Calculated properties

Cd₃HgSe₄ [Pmn2₁] by DFT-HSE06 -> conventional cell volume 466.1 Å³, number of atoms in the cell 16
TaW₂Mo₅ [I4/mmm] by r2SCAN+SOC -> cell volume V (16 atoms) 255.2 Å³